DFT results

We ran r²SCAN+rVV10 on FrHgAs in P6₃/mmc and found that its volume of the unit cell is 212.2 Å³ and its number of formula units Z is 2.
We ran PET-OMat-S (machine-learned potential) on NiTe in P6₃/mmc and found that its volume of the unit cell is 149.0 Å³ and its number of atoms in the cell is 8.
We ran r²SCAN+D3(BJ) on Fe2P-type BaI₂ and found that its volume of the unit cell is 378.5 Å³, its number of atoms in the cell is 9 and its volume per atom is 42.06 Å³.
When Pb₂O₃ in P2₁/c is calculated with optB88-vdW, the volume of the unit cell is 319.4 Å³ and the number of formula units Z is 4.
When ordered BaSe₀.₅S₁.₅ in P1 is calculated with GGA-PBE, the volume of the unit cell (6 atoms) is 185.8 Å³.
When HfTi₃O₈ in P4̄m2 is calculated with GFN1-xTB (tight binding), the volume of the unit cell is 129.9 Å³, the number of formula units Z is 1 and the volume per atom is 10.82 Å³.
We ran HSE on Mg₂ScPd₃ in P4/mmm and found that its volume of the unit cell (6 atoms) is 99.69 Å³.
We ran r²SCANh on double perovskite Sr₂YbNbO₆ and found that its volume of the unit cell (20 atoms) is 275.0 Å³.